First-principles data

1. Ag1 La8 Sn2 (No. 12): PET-MAD-S 1.6 (machine-learned potential) (remark: doubtful: it relaxed to a cell whose proportions differ from the given one's by over 8%) unit cell volume 697.9 Å³, number of formula units Z 2
2. Re1 Ru3 (No. 194): DFT (PBEsol) unit cell volume (Z = 2) 108.7 Å³
3. Ag3 Mo5 (No. 35): DFT (PBEsol) unit cell volume 252.6 Å³, number of atoms in the cell 16
4. Au1 C2 Cr1 O6 (No. 148): DFT-LDA unit cell volume (hexagonal axes) 305.7 Å³, number of atoms in the cell 30, volume per atom 10.19 Å³
5. Re1 S2 Se2 W1 (No. 187): PBE+D3(BJ) unit cell volume (6 atoms) 109.0 Å³
6. Hf2NbAlC4 (Pmmm): SevenNet-l3i5 (machine-learned potential) unit cell volume 93.96 Å³, number of atoms in the cell 8, volume per atom 11.75 Å³
7. Ca1 Zn2 (No. 74): r2SCAN meta-GGA unit cell volume 247.1 Å³, number of formula units Z 4, volume per atom 20.59 Å³
8. PbTa₂O₆ (lead metatantalate) (No. 162): HSE06 hybrid DFT unit cell volume (9 atoms) 131.8 Å³
9. Ca1 Cl3 Cs2 I1 (No. 71): r2SCAN meta-GGA unit cell volume 578.6 Å³, number of formula units Z 2
10. Ca1 Rb2 Sn1 (No. 63): SG4 unit cell volume (Z = 4) 803.5 Å³
11. Ag24 Cl1 F7 S8 (No. 146): r2SCAN meta-GGA unit cell volume (hexagonal axes) 2293 Å³, number of formula units Z 3
12. Au1 Ba4 Cl1 I2 (No. 10): r2SCAN+rVV10 unit cell volume (8 atoms) 312.0 Å³